[DFT (r2SCAN)] Ni13Pd2 in P-1, triclinic: C11 = 297 GPa, C12 = 139 GPa, C13 = 169 GPa, C22 = 289 GPa, C23 = 167 GPa, C33 = 271 GPa
[optPBE-vdW] WZn3Zr4 in P4/mmm, tetragonal, Ni_Zn defect (next to 1 W, 5 Zn and 8 Zr), 1 in 12: electronic density of states near the Fermi level (within about 0.4 eV) = 0.779 states/eV per atom
[vdW-DF-cx] C2H6O6 in P21/c, monoclinic, at 6 GPa: electron effective mass m* = 4.04 m₀
[vdW-DF-cx] IrNi2Si4 in R-3m, rhombohedral: heat of formation = -0.46 eV/atom
[PBEsol+DMFT] Ru3V in Pm-3m, cubic: largest long-lived d-shell local moment in the paramagnetic state = 0.160 μ_B, maximum equal-time d-shell moment = 1.831 μ_B, ratio of the quasiparticle effective mass to the band mass = 1.218
[r2SCAN+rVV10] Br4HIr in C2/c, monoclinic: energy above hull (E_hull) = 56 meV/atom, energy of cohesion = 2.93 eV/atom, ρ = 5.20 g/cm^3, spin-orbit-corrected formation energy per atom = -0.288 eV/atom
[DFT (PBEsol)] C3Hf2NTi2 in R-3m, rhombohedral, (11-20) surface, 4.7 Å film: WF = 3.78 eV
[DFT (r2SCAN)] Li2NpS4Sc in P2/m, monoclinic: N_3d(EF) of Sc in states/(eV·Sc atom) = 0.024, N_6d(EF) of Np in states/(eV·Np atom) = 0.016, N_5f(EF) of Np in states/(eV·Np atom) = 0.13, N_3p(EF) of S in states/(eV·S atom) = 0.008
[DFT (r2SCAN)] Cu2RuTi2 in I4/mmm, tetragonal: calculated E_gap = 0.00 eV
[hybrid DFT (HSE06)] BeMgO2 in Pna21, orthorhombic, (110) surface, O-terminated, with Be, O and Mg beneath, from the bulk band edges: E_vac − E_VBM = 7.39 eV
[r2SCAN+rVV10 with HSE06 band edges] BaAsSe3 in P21/c, O on Se's site, site 4e at 0.13 0.19 0.95, in the growth that favours it most (remark: further charges may be stable): defect formation energy at mid-gap = 0.56 eV
[r2SCAN+rVV10] C12H8O2S in P21, monoclinic: C44 = 5.4 GPa, C55 = 7.6 GPa, C66 = 4.3 GPa, C15 = 4.5 GPa, C25 = -1.6 GPa, C35 = 3.6 GPa
[r2SCAN+U] CsLi2UBr6 in C2/c: occupation n_5p per Cs atom = 6.0, normalized first moment of the occupied Cs 5p projected density of states about the VBM = -8.83 eV, occupation n_6d per U atom = 1.7, occupation n_5f per U atom = 3.2, normalized first moment of the occupied U 5f projected density of states about the VBM = -0.10 eV, occupation n_4p per Br atom = 5.5
[DFT (r2SCAN)] Ga2Ti2O7 in P21/c, (120) surface: E_surf = 0.95 J/m^2
[hybrid DFT (HSE06)] InSe3Si in P-31m, trigonal: calculated Eg (direct) = 2.20 eV, ρ = 4.53 g/cm^3, energy above the convex hull of competing phases = -8 meV/atom
[DFT (r2SCAN)] YCu4Ag in F-43m: shear modulus G = 42 GPa, Young's modulus = 112 GPa
[DD-RSH-CAM] AuO6Sc3 in P-1, triclinic: calculated E_gap = 4.60 eV
[hybrid DFT (HSE06)] AmAt2·2H2O in C2/c, monoclinic: calculated E_gap = 1.81 eV
[DFT (r2SCAN)] Ba2ZrRuO6 in Fm-3m: K/G = 1.90, longitudinal wave speed cL = 6.59 km s⁻¹, speed of sound (transverse waves) = 3.67 km s⁻¹, average acoustic velocity = 4.08 km s⁻¹, ΘD = 507 K, κph,min = 1.3 W m⁻¹ K⁻¹
[r2SCAN+U] C-type CrP3O9 in Cc: band-gap shift per unit pressure = 35.3 meV/GPa, calculated V(dE_g/dV) = -2.20 eV, calculated change in the smallest direct energy gap per unit volumetric strain = -2.20 eV, d ln μ/d ln V of the magnetic moment μ = 0.01, bulk modulus −V(∂P/∂V) = 62.2 GPa
[hybrid DFT (HSE06)] Gd0.5Sc1.5O3 in Ia-3, cubic, random substitutional alloy: calculated E_gap = 5.65 eV
[DFT (PBEsol)] KLi2Sb in R-3m, rhombohedral: θD from elastic constants = 253.6 K
[hybrid DFT (HSE06)] diarsenic triselenide (As2Se3) in Pnma, orthorhombic, (100) surface, Se-terminated, with AsSe beneath, from the bulk band edges: E_vac − E_VBM = 5.48 eV
[DFT (r2SCAN)] C4Hf5N in Immm, orthorhombic: ρ = 12.86 g/cm^3, energy above the convex hull of competing phases = -2 meV/atom, energy of cohesion = 8.01 eV/atom, electronic DOS g(EF) = 0.14 per eV per atom
[DFT (r2SCAN)] AuIr2S4 in Fd-3m, cubic: total DOS at the Fermi energy calculated with SOC = 0.63 per eV per atom
[r2SCAN+rVV10] Cl3La4P2 in P-3m1, trigonal: L* = 38, a* = 2, color parameter b* = -21, C* = 21
[DFT (r2SCAN)] OTi4Zn2 in C2/m, monoclinic, (31-1) surface: E_surf = 1.75 J/m^2
[DFT (r2SCAN)] V23C6 in Fm-3m: shear modulus G = 112 GPa, Young's modulus = 291 GPa, Poisson ratio (ν) = 0.30, ρ = 6.28 g/cm^3, bulk modulus −V(∂P/∂V) = 238 GPa, universal elastic anisotropy (AU) = 0.06
[DFT (r2SCAN)] YMnCo4 in F-43m: d ln μ/d ln V of the magnetic moment μ = 0.58, bulk modulus −V(∂P/∂V) = 138 GPa
[DFT (r2SCAN)] N2Sb2Th3 in C2/m, monoclinic: energy above hull (E_hull) = 0.0 meV/atom, energy of cohesion = 6.26 eV/atom, ρ = 9.23 g/cm^3, spin-orbit-corrected formation energy per atom = -1.625 eV/atom
[DFT (r2SCAN)] AuSbSr2 in Fm-3m, cubic: calculated smallest direct gap = 1.050 eV
[GFN1-xTB (tight binding)] Nb3ReS8 in R3m, rhombohedral (remark: doubtful: it relaxed to a cell whose proportions differ from the given one's by over 8%): wavenumber of the lowest-lying optical phonon at the Brillouin zone centre (negative if imaginary) = 97.46 1/cm